Simulation summary

orthorhombic Er<sub>3</sub>Mn<sub>4</sub>As<sub>4</sub> (Pmmm) by PBE => unit cell volume 197.2 Å³, number of formula units Z 1